First-principles data

compound	symmetry	case	functional	remark	result
L21 Co2FeSi	-	-	r2SCAN	-	L* (CIELAB colour) 82; CIE 1976 a* coordinate -9; CIELAB b* 0.00; metric chroma C*ab 9
In3Ru	P42/mnm	-	HSE06	-	theoretical Eg (direct) 1.08 eV; theoretical band gap including spin-orbit coupling 0.56 eV
alpha-BW	I41/amd	gap: HSE06, wavelength: 365, period: 100, width: 30, height: 150	PBEsol, with independent particles	-	real part of the film's complex refractive index at 365 nm 2.40; imaginary part of the film's refractive index at 365 nm 2.62
AgCuPd2	R-3m	-	r2SCAN	metallic, and in good metals electrons carry most of the heat	ratio of bulk to shear moduli (K/G) 2.93; longitudinal sound velocity 4.56 km/s; sound velocity vT (shear mode) 2.21 km/s; mean acoustic wave velocity 2.48 km/s; Debye temp. 302 K; minimal lattice thermal conductivity (k_min) 0.83 W/m·K
B4Hf3	Immm	-	PBEsol + SOC	-	electron–phonon coupling constant λ 0.26; share of the total EPC constant due to the three lowest-frequency phonon branches 31 %; superconducting transition temperature 0.00 K; anisotropic superconducting transition temperature 0.00 K; renormalized Sommerfeld coefficient γ0(1 + λep) 7.1 mJ/(K² mol of formula units); N_↑(EF) + N_↓(EF) 0.34 per eV per atom
K3O8P2Y	P-3m1	-	r2SCAN + SOC	-	valence-band spin splitting Δv 0.00 meV; spin-splitting coefficient αVB 0.00 eV Å; spin-orbit-induced spin splitting in the conduction band 0.00 meV; linear spin-splitting coefficient of the conduction band 0.00 eV Å
MgCaO2	R-3m	-2.4% biaxial strain in the (0001) plane	r2SCAN	-	wavenumber of the lowest-lying optical phonon at the Brillouin zone centre (negative if imaginary) 224.1 cm-1; mean high-frequency relative permittivity 3.386; directionally averaged long-wavelength refractive index 1.840; birefringence Δn (ne − no) 0.017
TiTaO3F3	R3	-	r2SCAN	-	mass per unit volume 4.89 g/cm³; ΔE vs. competing phases 7 meV/atom; cohesive energy of the solid 6.39 eV/atom
a-Al2O3–HfO2–TiO2 (63.9 mol% Al2O3, 18 mol% HfO2, 18 mol% TiO2)	-	-	r2SCAN with HSE06's shift	a learned potential made the glass	theoretical Tauc gap 4.502 eV; refractive index (633 nm) 1.829
Sr2Pt3Ga4Ge	P-4m2	-	r2SCAN	-	occupation n_5d per Pt atom 9.1; normalized first moment of the occupied Pt 5d projected density of states about EF -3.43 eV; occupation n_4s per Ga atom 1.3; normalized first moment of the occupied Ga 4s projected density of states about EF -6.57 eV; occupation n_4p per Ga atom 2.2; normalized first moment of the occupied Ga 4p projected density of states about EF -3.38 eV
ScCo4Al	F-43m	-	r2SCAN + SOC	-	orbital magnetic moment of scandium with spins along the a axis -0.010 Bohr magnetons; orbital magnetic moment of cobalt with spins along the a axis 0.075 Bohr magnetons
zinc blende AsGa	-	Cu substitutional on Ga paired with an As vacancy	r2SCAN	v_As can rearrange into a lower defect	binding energy of the complex (> 0 is attractive) for (Cu_Ga-V_As)^{+} formed from Cu_Ga^{0} + V_As^{+} 1.13 eV; binding energy of the complex (> 0 is attractive) for (Cu_Ga-V_As)^{-} formed from Cu_Ga^{2-} + V_As^{+} 1.15 eV
ordered Cd0.5Zn0.5S	Cm	-	r2SCAN	-	elastic stiffness C46 8.1 GPa
S6SnTiZr	R3	-	rev-vdW-DF2	-	formation energy -1.2 eV/atom
CeO2(110) on InGaP2(112) [zincblende (110)]	-	-	r2SCAN+rVV10 with HSE06 band edges	-	valence band offset (film relative to the substrate) -2.48 eV; conduction band offset (film relative to the substrate) -0.779 eV
AuLuO2	R-3m	-	TM	-	cell volume per atom 16 Å³ per atom